First-principles data

| crystal | space group | case | method | remark | result | measured |
|---|---|---|---|---|---|---|
| α-quartz SiO2 | P3221 | B on Si's site next to Hf on Si's site | r2SCAN | - | (1−/0) acceptor level above the valence band 1.32 eV | - |
| As2TeSe2 | C2/m | Mn on As's site, site 4i at 0.3 0 0.86 | r²SCAN+rVV10 with HSE06 band edges | The perfect crystal gains by a distortion that a defect or a carrier set off in another calculation, so it is probably unstable at 0 K, and these numbers are for the undistorted form | relaxation energy E_rel (electron capture, initial charge 0) 0.27 eV; average phonon energy ⟨ħω⟩ for electron trapping at a defect of charge 0 16 meV; lower-bound Huang-Rhys factor for capture of an electron by the defect with charge 0 17.2 | - |
| kesterite-type ZnCu2GeTe4 | - | +1.5% axial strain in the [001] direction | PBEsol | - | strain energy Es 0.713 meV atom⁻¹; σ (uniaxial, tension positive) 0.676 GPa | - |
| PdLa4C | C2/c, no. 15 | - | r2SCAN | - | atomic volume 28.9 Å³/atom | - |
| NiPS4 | P-1, no. 2 | - | HSE06 | - | max. abs. magnetic moment per Ni atom (within atomic spheres) 0.93 μB | - |
| beta-gallium selenide | - | - | r²SCAN with independent particles and HSE06's gap, at long wavelengths | - | zero-frequency birefringence at the independent-particle level 0.001; static refractive index in the independent-particle approximation 2.73 | GaSe (phase not stated): size of the birefringence = 0.35 (at 1000 nm, approximate value), refractive index = 2.6 (mid-infrared) |
| Zn2SeS | P-4m2, no. 115 | - | AMSET without the carriers' screening of phonons (r²SCAN's bands fitted to HSE06's, with spin-orbit coupling) | - | polar optical phonon (POP) fraction of intrinsic hole scattering at 900 K 94 %; AMSET peak σS² along the most favorable axis divided by σS² along the least favorable axis at equal p-type doping and 900 K 1.3; p-type PF_max (AMSET, best axis, 900 K) 18.3 μW/(cm K²); p-type conductivity at p = 10¹⁹ cm⁻³ and 900 K (AMSET) 11 S/cm; hole drift mobility μ computed using AMSET at a carrier density of 10¹⁹ cm⁻³ and 900 K 7 cm² V⁻¹ s⁻¹ | - |
| Ti2AlC in contact with BeTe(110) | - | - | r2SCAN | - | interfacial energy σ 0.09 J m-2 | - |